Crystal	Space group	Functional	Result
YBiO₃	R3c	r2SCAN	formation energy per atom -2.53 eV/atom
RhIrCu	P6₃mc	r2SCAN	rhodium 4d occupation number per atom 8.2; centre of gravity of the occupied Rh 4d states with respect to the Fermi energy -3.07 eV; iridium 5d occupation number per atom 7.9; centre of gravity of the occupied Ir 5d states with respect to the Fermi energy -3.70 eV; copper 3d occupation number per atom 9.7; centre of gravity of the occupied Cu 3d states with respect to the Fermi energy -2.80 eV
ZrZn2Ge	I4/mmm	r2SCAN	orbital-resolved DOS at E_F for Zr 4d (eV⁻¹ per Zr atom) 0.82; orbital-resolved DOS at E_F for Zn 3d (eV⁻¹ per Zn atom) 0.008; orbital-resolved DOS at E_F for Ge 4s (eV⁻¹ per Ge atom) 0.016; orbital-resolved DOS at E_F for Ge 4p (eV⁻¹ per Ge atom) 0.12
BaSrAuGe₂Si	Fmmm	r2SCAN	DOS at E_F 0.15 per eV per atom